According to r²SCAN, FeIr3 (space group Pm-3m) (uniaxial strain ∥ [001]: -1.6%) has a magnetization M of 0.00 Bohr magnetons per atom.
At the r²SCAN level, La2NiSnN (space group P2_1/m) shows a stiffness coefficient c44 of 41.6 GPa, a stiffness coefficient c55 of 29.4 GPa, a stiffness coefficient c66 of 35.0 GPa, a stiffness coefficient c15 of 10.8 GPa, a stiffness coefficient c25 of 2.4 GPa and a stiffness coefficient c35 of -11.9 GPa.